Simulation summary

formula  space group  system  method  result
Hg2SbF5  P1  -  r2SCAN+rVV10  hole eff. mass (12° from [11−1]) 0.63 m0; hole eff. mass (10° from [011]) 1.6 m0; hole eff. mass (14° from [1−10]) 5.4 m0
Bi2Te3-type In2Te3  -  +1.2% strain applied along the [0001] axis  rVV10  electronic DOS in a window of about ±0.2 eV centered on the Fermi energy 0.330 states/eV per atom; strain energy per atom 0.485 meV/atom; uniaxial stress σ (positive in tension) 0.393 GPa